Calculated properties

Formula & Space group & Functional & Cell volume (8 atoms) [Å³] \\
\hline
TaPt & Cmcm & DFT-r2SCAN & 132.8 \\